{"formula": "Fe₁₄CoAl", "sg": "Cmmm", "xc": "r²SCAN", "cell volume (Z = 2) [Å³]": 376.6}
{"formula": "Mg₄HgSe₅", "sg": "P3m1", "xc": "r2SCAN+rVV10", "cell volume V [Å³]": 532.8, "number of formula units Z": 2}
{"formula": "PbGeSi₄N₈", "sg": "Pm", "xc": "MACE-MPA-0 (machine-learned potential)", "cell volume [Å³]": 168.1, "number of formula units Z": 1}
{"formula": "K₄Au₂PBi", "sg": "Amm2", "xc": "r²SCAN", "unit cell volume (16 atoms) [Å³]": 514.7}